DFT results

We ran r2SCAN on ScNbZn₆ [P4/mmm] and found that its electron occupation of the 3d subshell per scandium atom is 2.4, its EF-referenced center of mass of the occupied Sc 3d partial DOS is -1.45 eV, its electron occupation of the 4d subshell per niobium atom is 5.4, its EF-referenced center of mass of the occupied Nb 4d partial DOS is -1.60 eV, its electron occupation of the 3d subshell per zinc atom is 10 and its EF-referenced center of mass of the occupied Zn 3d partial DOS is -7.16 eV.